DFT results

With DFT-r2SCAN, we obtain for LaAc3Fe4O12 (Pm) (transition: Néel) an energy cost of spin disorder of 147 meV per spin, a fraction of the local moment magnitude retained in the spin-disordered state of 102 % and a pressure difference Δp (magnetically disordered minus ordered) of 0.8 GPa. Calculations on BaY₂MgO₅ (Immm) with Boltzmann equation in r2SCAN yield a relative coherence contribution to the lattice thermal conductivity at 300 K (BTE, r2SCAN) of 13 %, an average lattice thermal conductivity at 300 K (r2SCAN) of 3.9 W/m-K, a lattice thermal conductivity anisotropy ratio κ_max/κ_min at 300 K (BTE, r2SCAN) of 1.52, a minimum over directions of the lattice thermal conductivity κl at 300 K from r2SCAN Boltzmann transport of 3.09 W/m-K and a ⟨Γ/ω⟩ (phonon BTE, r2SCAN, 300 K) of 3.9 %. Calculations on tetragonal TiIr with DFT-PBE yield a volumetric mass density of 13.20 g/cc, an energy relative to competing phases of -81 meV atom⁻¹, a cohesive energy of the solid of 7.16 eV per atom and a D(EF) of 1.06 per eV per atom. Calculations on TaNb₂ (Fd3̄m) with WC yield a density of electronic states g(E) within roughly 0.2 eV on either side of the Fermi level of 0.750 states/eV per atom.